Simulation summary

[r²SCAN+rVV10] zincblende AlP (F-43m): unit cell volume (Z = 4) = 163.7 Å³
[LDA] SiSn (C2/m): unit cell volume = 415.7 Å³, number of formula units Z = 8
[r2SCAN] KTlO2 (R-3m): unit cell volume (hexagonal axes) = 188.5 Å³, number of atoms in the cell = 12
[r2SCAN] NaSbTe2 (P3m1): unit cell volume = 159.9 Å³, number of atoms in the cell = 4